With rVV10, we obtain for tetragonal InSc2Hf (space group #123) a volume of the unit cell (4 atoms) of 91.70 Å³.
With r2SCAN, we obtain for tetragonal YbAgAuSi2 (space group #119) a volume of the unit cell (Z = 2) of 184.2 Å³ and a volume per atom of 18.42 Å³.
With r2SCAN+D4, we obtain for (CNCl)3(CO2) (space group Pmm2) a volume of the unit cell (Z = 1) of 226.8 Å³.
Calculations on monoclinic Pt2Ti2MoWS12 (space group #5) with rev-vdW-DF2 yield a volume of the unit cell (36 atoms) of 679.5 Å³.
Calculations on triclinic KCoO2 (space group #1) with r2SCAN yield a volume of the unit cell of 202.7 Å³ and a number of atoms in the cell of 12.
With r2SCAN, we obtain for A15 V3Ir a volume of the unit cell of 108.0 Å³ and a number of atoms in the cell of 8.
With r2SCAN-L, we obtain for tetragonal LaRhSiN (space group #129) a volume of the unit cell (Z = 2) of 132.0 Å³.
Calculations on Th2ReAl3 (space group P63/mmc) with r2SCAN+rVV10 yield a volume of the unit cell (12 atoms) of 245.3 Å³.
Calculations on TiAl3-type TaPd3 with EAM (force field) yield a volume of the unit cell (Z = 2) of 125.9 Å³.
Calculations on tetragonal Ti2Rh3 (space group #139) with r2SCAN yield a volume of the unit cell of 146.6 Å³ and a number of formula units Z of 2.
Calculations on hexagonal MgWN2 (space group #194) with r2SCAN yield a volume of the unit cell (8 atoms) of 77.63 Å³.
With mBEEF, we obtain for hexagonal LuTaP2 (space group #194) a volume of the unit cell (Z = 2) of 141.7 Å³ and a volume per atom of 17.71 Å³.
Calculations on Ba2LuO5 (space group P2) with r2SCAN yield a volume of the unit cell of 549.4 Å³, a number of formula units Z of 4 and a volume per atom of 17.17 Å³.
Calculations on tetragonal Mn2InAsTe (space group #107) with r2SCAN yield a volume of the unit cell of 262.5 Å³ and a number of atoms in the cell of 10.
Calculations on monoclinic RuFeP4 (space group #10) with r2SCAN yield a volume of the unit cell of 81.76 Å³ and a number of formula units Z of 1.
With PBEsol, we obtain for PdLi8 (space group I4/mmm) a volume of the unit cell (18 atoms) of 307.3 Å³.
Calculations on BaAuP (space group P63/mmc) with PBE yield a volume of the unit cell of 156.9 Å³ and a number of atoms in the cell of 6.
With r2SCAN, we obtain for tetragonal HfTa2N (space group #129) a volume of the unit cell (Z = 2) of 120.9 Å³ and a volume per atom of 15.11 Å³.
With HISS, we obtain for tetragonal PbSn4SeTe4 (space group #107) a volume of the unit cell (Z = 2) of 640.0 Å³ and a volume per atom of 32.00 Å³.
Calculations on trigonal SnTiSSe3 (space group #156) with r2SCAN+D3(BJ) yield a volume of the unit cell (6 atoms) of 140.1 Å³ and a volume per atom of 23.36 Å³.
Calculations on BaSbAs (space group P21/m) with LDA yield a volume of the unit cell (Z = 2) of 184.2 Å³ and a volume per atom of 30.70 Å³.
With MACE-MPA-0 (machine-learned potential), we obtain for Ga (space group Cmce) a volume of the unit cell (8 atoms) of 162.0 Å³ and a volume per atom of 20.25 Å³.
With PET-MAD-S 1.6+D3(BJ) (machine-learned potential), we obtain for trigonal sulfur (space group #152) a volume of the unit cell of 74.97 Å³ and a number of atoms in the cell of 3.
Calculations on L12 Pd3Sn (space group Pm-3m) with r2SCAN yield a volume of the unit cell of 64.37 Å³, a number of formula units Z of 1 and a volume per atom of 16.09 Å³.